Calculated properties

| formula | symmetry | method | theoretical maximum solar cell efficiency for a film 50 nm thick [%] | calculated optical absorption edge minus bandgap [eV] |
|---|---|---|---|---|
| chalcopyrite AGSe | I-42d | an independent-particle absorption spectrum (r²SCAN, shifted to HSE06's gap) | 11.6 | 0.14 |